Calculated properties

r²SCAN+U predicts that CuNi2Ti3(PO4)6 (P1) has a net magnetic moment per formula unit of 5.00 μB.
LDA gives AgErTe2 (R-3m) (remark: another spin order may be lower) a net magnetic moment of 2.72 μB per formula unit.
PBE gives Mn6IrGe4 (R-3m) (remark: another spin order may be lower) a total magnetic moment per formula unit of 15.17 μB.
LDA predicts that Cr3Se4 (C2/m) has a magnetic moment per formula unit of 9.41 μB.